Calculated properties

Crystal  Symmetry  Theory  Electron mass (in the ab plane) [m_e]  Electron mass (along c) [m_e]
Sr4CaAu2O8  I4/mmm  r²SCAN  0.44  3.2